r2SCAN+rVV10 predicts that Sr₄TeSe₃ (P2/c, monoclinic) has a bulk elastic modulus of 44 GPa.